First-principles data

DFT-PBEsol predicts that SrRu2SiP in I4mm, No. 107 has a cell volume V of 172.8 Å³ and a number of atoms in the cell of 10.
DFT-r2SCAN gives Sr2BiFeO6 in C2/m a cell volume V (Z = 2) of 264.4 Å³.
DFT-HSE06 predicts that Y5Sc3As8 in R-3m, No. 166 has a unit-cell volume (hexagonal axes, 48 atoms) of 1101 Å³.
DFT-r2SCAN predicts that Sb2O5 in P-1, No. 2 has a volume of the conventional unit cell (Z = 2) of 217.0 Å³.